DFT results

compound & space group & theory & formation energy from the elements [eV atom⁻¹] \\
\hline
Cs2NaYbCl6 & Fm-3m, no. 225 & DFT (r2SCAN) & -2.4 \\
CsRbZnO2 & C2/m & DFT (r2SCAN) & -1.4 \\
TlPbO(NO2) & C2/m, no. 12 & DFT (PBEsol) & -0.7 \\
RbH2I2 & P-4m2, no. 115 & DFT (r2SCAN) & -0.7 \\